DFT results

We ran r²SCAN on Sr$_{2}$ZnPtO$_{6}$ (R-3, rhombohedral) and found that its magnetisation is 0.19 T and its spin polarisation at Fermi level is -98 %.